{"compound": "FePt2", "space_group": "Immm", "method": "r2SCAN meta-GGA", "zz component of the Fe electric-field-gradient tensor in its principal axis system [×10²¹ V/m²]": 0.77}
{"compound": "VMo2CoP4", "space_group": "P-3m1, no. 164", "method": "r2SCAN meta-GGA", "modulus of rigidity [GPa]": 130, "modulus of elasticity [GPa]": 317, "Poisson coefficient": 0.22, "density [g/cm3]": 6.51, "bulk modulus [GPa]": 181, "universal anisotropic index": 0.48}
{"compound": "CaMg2Se3", "space_group": "Immm, no. 71", "method": "r2SCAN meta-GGA", "static dielectric constant κ": 20}
{"compound": "P2-type NaCoO2", "method": "r2SCANh", "calculated bandgap energy [eV]": 3.2}
{"compound": "SrLaAuSi3", "space_group": "Fmmm, no. 69", "method": "r2SCAN meta-GGA", "mean atomic volume [Å3/atom]": 23}
{"compound": "cubic YP(100)/monoclinic Ba2ZnO3(001) junction", "method": "r2SCAN+rVV10", "remark": "this method failed a lab check: work of separation", "work of separation (WoS) [J/m2]": 0.93}
{"compound": "Zn4InAs3", "space_group": "R-3m, no. 166", "method": "r2SCAN meta-GGA", "Zn 3d orbital occupancy per atom": 10, "E_F-referenced center of mass of the occupied Zn 3d partial DOS [eV]": -7.80, "In 5s orbital occupancy per atom": 1.8, "E_F-referenced center of mass of the occupied In 5s partial DOS [eV]": -3.83, "In 5p orbital occupancy per atom": 1.1, "As 4s orbital occupancy per atom": 1.8}
{"compound": "K3Ta2AsSe11", "space_group": "Cc, no. 9", "method": "B3LYP", "remark": "it relaxed far from the starting structure", "calculated direct band gap [eV]": 2.53}